r2SCAN meta-GGA run on Ag2AuF [P4/mmm] finished: abs. cross section per particle volume (small sphere in water, 400–700 nm) = 37 μm²/μm³, abs. cross section per particle volume (small sphere in water, 700–1350 nm) = 2.6 μm²/μm³
r2SCAN meta-GGA run on BaIrGa3 [Pm-3m] finished: abs. cross section per particle volume (small sphere in water, 400–700 nm) = 9.9 μm²/μm³, abs. cross section per particle volume (small sphere in water, 700–1350 nm) = 5.5 μm²/μm³